Simulation summary

Task: estimate the r2SCAN + spin-orbit coupling result for free holes in Sn6SiO8 [P6_3mc].
Answer: thermopower S with 1e+18 carriers/cm³ at 600 K 769 uV/K, thermopower S with 1e+19 carriers/cm³ at 600 K 570 uV/K, thermopower S with 1e+20 carriers/cm³ at 600 K 371 uV/K and thermopower S with 1e+21 carriers/cm³ at 600 K 168 uV/K

Q: What does HSE06 + spin-orbit coupling give for conduction electrons in CuNb3O8 [P2_1/c]?
A: The thermopower S with 1e+18 carriers/cm³ at 600 K is -775 uV/K, the thermopower S with 1e+19 carriers/cm³ at 600 K is -577 uV/K, the thermopower S with 1e+20 carriers/cm³ at 600 K is -380 uV/K and the thermopower S with 1e+21 carriers/cm³ at 600 K is -191 uV/K.

Q: What does HSE06 + spin-orbit coupling give for conduction electrons in ScSiTe3 [P-31m]?
A: The thermopower S with 1e+18 carriers/cm³ at 600 K is -628 uV/K, the thermopower S with 1e+19 carriers/cm³ at 600 K is -431 uV/K, the thermopower S with 1e+20 carriers/cm³ at 600 K is -239 uV/K and the thermopower S with 1e+21 carriers/cm³ at 600 K is -81 uV/K.

Q: What does HSE06 + spin-orbit coupling give for conduction electrons in Ca4Ni3C5 [C2/m]?
A: The thermopower S with 1e+18 carriers/cm³ at 600 K is -7 uV/K, the thermopower S with 1e+19 carriers/cm³ at 600 K is -7 uV/K, the thermopower S with 1e+20 carriers/cm³ at 600 K is -8 uV/K and the thermopower S with 1e+21 carriers/cm³ at 600 K is -25 uV/K.

Q: What does r2SCAN + spin-orbit coupling give for conduction electrons in BaSrAg2S2F2 [P4mm]?
A: The thermopower S with 1e+18 carriers/cm³ at 600 K is -471 uV/K, the thermopower S with 1e+19 carriers/cm³ at 600 K is -276 uV/K and the thermopower S with 1e+20 carriers/cm³ at 600 K is -111 uV/K.

Q: What does HSE06 + spin-orbit coupling give for conduction electrons in ZrW2O8 [P-3m1]?
A: The thermopower S with 1e+18 carriers/cm³ at 600 K is -634 uV/K, the thermopower S with 1e+19 carriers/cm³ at 600 K is -436 uV/K, the thermopower S with 1e+20 carriers/cm³ at 600 K is -250 uV/K and the thermopower S with 1e+21 carriers/cm³ at 600 K is -106 uV/K.

Task: estimate the HSE06 + spin-orbit coupling result for conduction electrons in Ga2Ti2O7 [P2_1/c].
Answer: thermopower S with 1e+18 carriers/cm³ at 600 K -786 uV/K, thermopower S with 1e+19 carriers/cm³ at 600 K -588 uV/K, thermopower S with 1e+20 carriers/cm³ at 600 K -390 uV/K and thermopower S with 1e+21 carriers/cm³ at 600 K -192 uV/K

Q: What does HSE06 + spin-orbit coupling give for free holes in NaCl-type SrS?
A: The thermopower S with 1e+18 carriers/cm³ at 600 K is 653 uV/K, the thermopower S with 1e+19 carriers/cm³ at 600 K is 455 uV/K, the thermopower S with 1e+20 carriers/cm³ at 600 K is 266 uV/K and the thermopower S with 1e+21 carriers/cm³ at 600 K is 120 uV/K.

Q: What does r2SCAN + spin-orbit coupling give for free holes in Zr2NiAs2 [P6_3/mmc] (remark: The undoped crystal's own electrons and holes change the coefficient by 10 μV/K or more up to 10²¹ per cm³ at 300 K, up to 10²¹ at 600 K and up to 10²¹ at 900 K, and the second set's often at heavier doping and lower temperature too. Those values, of which some even have their sign reversed, hang on the overlap, and on giving electrons and holes the same relaxation time. r2SCAN can close a real gap. HSE06 gives these bands no gap)?
A: The thermopower S with 1e+18 carriers/cm³ at 600 K is -31 uV/K, the thermopower S with 1e+19 carriers/cm³ at 600 K is -31 uV/K and the thermopower S with 1e+20 carriers/cm³ at 600 K is -29 uV/K.

Task: estimate the r2SCAN + spin-orbit coupling result for free holes in CaIn2O4 [Fd-3m].
Answer: thermopower S with 1e+18 carriers/cm³ at 600 K 865 uV/K, thermopower S with 1e+19 carriers/cm³ at 600 K 667 uV/K, thermopower S with 1e+20 carriers/cm³ at 600 K 469 uV/K and thermopower S with 1e+21 carriers/cm³ at 600 K 270 uV/K

Q: What does HSE06 + spin-orbit coupling give for free holes in Zr2Pt2AlSb [I-42d]?
A: The thermopower S with 1e+18 carriers/cm³ at 600 K is 694 uV/K, the thermopower S with 1e+19 carriers/cm³ at 600 K is 495 uV/K, the thermopower S with 1e+20 carriers/cm³ at 600 K is 299 uV/K and the thermopower S with 1e+21 carriers/cm³ at 600 K is 120 uV/K.

Q: What does HSE06 + spin-orbit coupling give for conduction electrons in AlSe [P6_3/mmc]?
A: The thermopower S with 1e+18 carriers/cm³ at 600 K is -607 uV/K, the thermopower S with 1e+19 carriers/cm³ at 600 K is -409 uV/K, the thermopower S with 1e+20 carriers/cm³ at 600 K is -220 uV/K and the thermopower S with 1e+21 carriers/cm³ at 600 K is -74 uV/K.